Computed values

Task: estimate the r2SCAN result for Zn3Hg5Se4Te4 (Cm, monoclinic) (P1 order with 58% unlike pairs).
Answer: energy per atom referenced to the Cm-ordered phase with 58% unlike pairs -0.013 meV per atom